{"formula": "Cr1 S2 Sn1", "sg": "R-3m", "case": "uud state", "xc": "HISS", "calculated E_g [eV]": 0.00}
{"formula": "Gd1 H1 S1", "sg": "P-6m2", "xc": "hybrid DFT (HSE06)", "calculated E_g [eV]": 2.50}
{"formula": "Ba2 Cd1 P2", "sg": "Cmc21", "xc": "hybrid DFT (HSE06)", "calculated E_g [eV]": 1.39}
{"formula": "F6 K1 Pu1 Tl2", "sg": "C2/m", "xc": "DFT (r2SCAN)", "calculated E_g [eV]": 0.29}
{"formula": "Au1 Pd1 Zn2", "sg": "P4/mmm", "xc": "hybrid DFT (HSE06)", "calculated E_g [eV]": 0.00}
{"formula": "As2 Cr1 Cs1 O8", "sg": "C2/m", "xc": "hybrid DFT (HSE06)", "calculated E_g [eV]": 1.13}
{"formula": "In1 Mo1 Pt6", "sg": "P4/mmm", "xc": "DFT (r2SCAN)", "calculated E_g [eV]": 0.00}
{"formula": "AgCuIn", "sg": "I4mm", "case": "-1.5% biaxial strain in the (100) plane", "xc": "WC", "calculated E_g [eV]": 0.00}
{"formula": "Mo1 S1", "sg": "Pnma", "xc": "r2SCAN+rVV10", "calculated E_g [eV]": 0.09}
{"formula": "B-type Gd2Si2O7", "xc": "hybrid DFT (HSE06)", "calculated E_g [eV]": 6.41}
{"formula": "NiGaBO4", "sg": "Cmcm", "xc": "r2SCAN+U", "calculated E_g [eV]": 3.39}
{"formula": "elpasolite Cs2KGaF6", "case": "ε_[001] = +3%, uniaxial", "xc": "hybrid DFT (HSE06)", "calculated E_g [eV]": 8.38}
{"formula": "Cs3 La1 Se6 Y2", "sg": "C2/m", "xc": "hybrid DFT (HSE06)", "calculated E_g [eV]": 2.73}
{"formula": "Ag1 F8 Li2 Tc1", "sg": "Cmmm", "xc": "hybrid DFT (HSE06)", "calculated E_g [eV]": 2.19}
{"formula": "As1 Fe1 Mg1", "sg": "P4/nmm", "xc": "DFT (r2SCAN)", "calculated E_g [eV]": 0.00}
{"formula": "S1 Te1 V1", "sg": "P2/m", "case": "opposite spins on successive (001) layers", "xc": "HISS", "calculated E_g [eV]": 0.00}